First-principles data

r²SCAN predicts that the (120) Ag2CuPS4 surface (space group Pmn21) has a surface formation energy of 0.2 J m⁻².
r²SCAN gives Pd9InAl2 (space group P4/mmm) an unscreened free-carrier plasma energy ħω_p of 5.12 eV, a smallest eigenvalue of the unscreened plasma frequency tensor of 4.95 eV, a −ε1/ε2 at 633 nm of 0.10, a solar absorptance of an opaque sample of 37 %, a daylight transmission at 10 nm thickness of 16 % and a width of the energy range where the principal components of Re ε differ in sign of 0.00 eV.
r2SCAN+rVV10 predicts that Fm-3m Pb(111) on Im-3m W(110), fit 2 has an interface separation energy of 2.34 J m⁻², a minimum atom–atom distance between film and substrate of 2.87 Å and a contact potential difference of -1.23 eV.
r2SCAN+U gives Na3Ga3VO8 (space group C2/m) a V/N of 11 Å³/atom.
r2SCAN + spin-orbit coupling gives V2NiAl (space group P4/mmm) a μ_orb of V (spins ∥ c) of -0.014 Bohr magnetons and a V orbital moment for magnetization along the a axis of -0.010 Bohr magnetons.
r²SCAN predicts that Y3Ni6Ge2 (space group Im-3m) has a Vzz at the Ge nucleus of -2.13 ×10²¹ V/m², an asymmetry parameter of the electric field gradient at Ge of 0.00, a magnitude of the Ge quadrupole coupling constant of 10.1 MHz and a frequency of the uppermost Ge NQR line of 1.68 MHz.
r²SCAN gives KCd2Zn2As2P (space group R-3m) a Vzz at the K nucleus of -1.62 ×10²¹ V/m², an asymmetry parameter of the electric field gradient at K of 0.00, a magnitude of the K quadrupole coupling constant of 2.35 MHz, a frequency of the uppermost K NQR line of 1.18 MHz, a Vzz at the Cd nucleus of -4.98 ×10²¹ V/m² and an asymmetry parameter of the electric field gradient at Cd of 0.00.
r2SCAN+U predicts that UMo5O16 (space group P2) has a ΔHf of -2.2 eV per atom.